Calculated properties

[r2SCAN+rVV10] Sc2MnGe2 (P4/mbm) (remark: not the ground state): total spin moment per formula unit = 3.69 μB
[r2SCAN] trigonal Cd2 Cs1 Hg2 La1 (P-3m1) (remark: the magnetic order is undecided): net magnetic moment per f.u. = 0.21 μ_B
[r2SCAN] α2-Au3Zn: total magnetic moment = 0.00 μB per formula unit
[r2SCAN] trigonal Al1 Ga1 N2 (P3m1): magnetic moment per formula unit = 0.00 μB
[WC] tetragonal Fe1 Nb1 O6 Pb2 (P4/mmm) (remark: another spin order may be lower): magnetic moment = 3.87 μB per formula unit
[r2SCAN+rVV10] BeHfTe (Cmcm): magnetic moment per formula unit = 0.00 μB
[r2SCAN+rVV10] TiNF (P4/nmm): magnetic moment = 0.00 μB/formula unit
[HISS] cubic Ce3 Hg4 Sr1 (Im-3m) (remark: another spin order may be lower): total magnetic moment per formula unit = 3.43 μB